Computed values

crystal  space group  method  V/N [Å^3/atom]
HfTiCN  #51  DFT-PBEsol  10.9